First-principles data

## Sb (Pm-3m)
DFT-LDA results
volume of the unit cell: 28.53 Å³
number of atoms in the cell: 1
volume per atom: 28.53 Å³

## trigonal ZrTiS2Se2 (P-3m1, #164)
vdW-DF results
volume of the unit cell: 149.4 Å³
number of formula units Z: 1
volume per atom: 24.91 Å³

## hexagonal CaHgGeSe3 (P-6, #174)
DFT (PBE) results
volume of the unit cell: 195.7 Å³
number of atoms in the cell: 6
volume per atom: 32.61 Å³

## hexagonal NaBC (P63/mmc, #194)
DFT (PBEsol) results
volume of the unit cell (Z = 2): 56.75 Å³